First-principles data

At the r2SCAN + SOC level, electrons in Lu2O3 (R-3c) shows a peak τ-scaled power factor σS²/τ at 300 K of 2.6 ×10¹⁰ W/(m K² s), a peak τ-scaled power factor σS²/τ at 600 K of 7.2 ×10¹⁰ W/(m K² s) and a peak τ-scaled power factor σS²/τ at 900 K of 13 ×10¹⁰ W/(m K² s).
According to HSE06 + SOC, free carriers (electrons) in orthorhombic MgTa2N4 (Cmcm) has a peak τ-scaled power factor σS²/τ at 300 K of 5.0 ×10¹⁰ W/(m K² s), a peak τ-scaled power factor σS²/τ at 600 K of 14 ×10¹⁰ W/(m K² s) and a peak τ-scaled power factor σS²/τ at 900 K of 27 ×10¹⁰ W/(m K² s).
At the r2SCAN + SOC level, p-type transport in tetragonal BaScSe2F (P4/mmm) shows a peak τ-scaled power factor σS²/τ at 300 K of 7.3 ×10¹⁰ W/(m K² s), a peak τ-scaled power factor σS²/τ at 600 K of 27 ×10¹⁰ W/(m K² s) and a peak τ-scaled power factor σS²/τ at 900 K of 52 ×10¹⁰ W/(m K² s).
According to HSE06 + SOC, free carriers (electrons) in tetragonal CaLa2Te4 (I-42d) has a peak τ-scaled power factor σS²/τ at 300 K of 14 ×10¹⁰ W/(m K² s), a peak τ-scaled power factor σS²/τ at 600 K of 34 ×10¹⁰ W/(m K² s) and a peak τ-scaled power factor σS²/τ at 900 K of 50 ×10¹⁰ W/(m K² s).
At the r2SCAN + SOC level, p-type transport in 6R-lead diiodide shows a peak τ-scaled power factor σS²/τ at 300 K of 26 ×10¹⁰ W/(m K² s), a peak τ-scaled power factor σS²/τ at 600 K of 52 ×10¹⁰ W/(m K² s) and a peak τ-scaled power factor σS²/τ at 900 K of 66 ×10¹⁰ W/(m K² s).
According to HSE06 + SOC, free carriers (electrons) in orthorhombic lanthanum polyphosphate (C2221) has a peak τ-scaled power factor σS²/τ at 300 K of 3.0 ×10¹⁰ W/(m K² s), a peak τ-scaled power factor σS²/τ at 600 K of 6.6 ×10¹⁰ W/(m K² s) and a peak τ-scaled power factor σS²/τ at 900 K of 8.7 ×10¹⁰ W/(m K² s).
According to HSE06 + SOC, free carriers (electrons) in triclinic Na2B2O4(OH)4·6H2O (P-1) has a peak τ-scaled power factor σS²/τ at 300 K of 6.8 ×10¹⁰ W/(m K² s), a peak τ-scaled power factor σS²/τ at 600 K of 16 ×10¹⁰ W/(m K² s) and a peak τ-scaled power factor σS²/τ at 900 K of 23 ×10¹⁰ W/(m K² s).
According to HSE06 + SOC, free carriers (electrons) in orthorhombic Ca2PN3 (Cmce) has a peak τ-scaled power factor σS²/τ at 300 K of 8.7 ×10¹⁰ W/(m K² s), a peak τ-scaled power factor σS²/τ at 600 K of 27 ×10¹⁰ W/(m K² s) and a peak τ-scaled power factor σS²/τ at 900 K of 48 ×10¹⁰ W/(m K² s).
At the r2SCAN + SOC level, electrons in La2AgGaS5 (Cmc21) shows a peak τ-scaled power factor σS²/τ at 300 K of 9.4 ×10¹⁰ W/(m K² s), a peak τ-scaled power factor σS²/τ at 600 K of 17 ×10¹⁰ W/(m K² s) and a peak τ-scaled power factor σS²/τ at 900 K of 24 ×10¹⁰ W/(m K² s).
At the HSE06 + SOC level, free carriers (electrons) in calcium-intercalated graphite (CaC6) shows a peak τ-scaled power factor σS²/τ at 300 K of 0.20 ×10¹⁰ W/(m K² s), a peak τ-scaled power factor σS²/τ at 600 K of 0.83 ×10¹⁰ W/(m K² s) and a peak τ-scaled power factor σS²/τ at 900 K of 1.9 ×10¹⁰ W/(m K² s).
According to HSE06 + SOC, free carriers (electrons) in cubic calcium indium oxide (Fd-3m) has a peak τ-scaled power factor σS²/τ at 300 K of 2.4 ×10¹⁰ W/(m K² s), a peak τ-scaled power factor σS²/τ at 600 K of 6.5 ×10¹⁰ W/(m K² s) and a peak τ-scaled power factor σS²/τ at 900 K of 12 ×10¹⁰ W/(m K² s).
According to r2SCAN + SOC, electrons in Mg2Cd3TeS4 (I-4m2) has a peak τ-scaled power factor σS²/τ at 300 K of 1.8 ×10¹⁰ W/(m K² s), a peak τ-scaled power factor σS²/τ at 600 K of 4.8 ×10¹⁰ W/(m K² s) and a peak τ-scaled power factor σS²/τ at 900 K of 8.6 ×10¹⁰ W/(m K² s).